Calculations on TaC₂H₆TeCl₅ (Cmc2₁) with r2SCAN+SOC yield a r²SCAN energy gap with spin-orbit interaction of 1.94 eV.
With mBEEF, we obtain for Pd₂ZrMg (Cmmm) (+3% isotropic strain within the (100) plane) a mean density of states in a window of roughly ±0.2 eV centred on E_F of 0.659 states/eV per atom.
Calculations on TiZr₂N₃ (Immm) with DFT (r2SCAN) yield an avg. Bader vol. (Zr) of 11.0 Å3, an avg. Bader vol. (Ti) of 8.6 Å3 and an avg. Bader vol. (N) of 12.3 Å3.
Calculations on Sr2DyNbO6 (P21/c) with hybrid DFT (HSE06) (remark: 4f levels left out) yield a calculated energy gap of 4.9 eV.